Computed values

[r2SCAN] wurtzite ZnO [P63mc], Cu on Zn's site next to Si on Zn's site: energy of the lowest-lying structure found with net charge +1 and pair distance 4.56 Å, referenced to the closest pair = 0.42 eV
[r2SCAN] rhombohedral LaAlO3 [R-3c, rhombohedral], Ca_La–F_O: energy of the lowest-lying structure found with net charge 0 and pair distance 4.56 Å, referenced to the closest pair = 0.12 eV, energy of the lowest-lying structure found with net charge 0 and pair distance 4.64 Å, referenced to the closest pair = 0.11 eV, energy of the lowest-lying structure found with net charge 0 and pair distance 4.65 Å, referenced to the closest pair = 0.12 eV, energy of the lowest-lying structure found with net charge 0 and pair distance 4.74 Å, referenced to the closest pair = 0.10 eV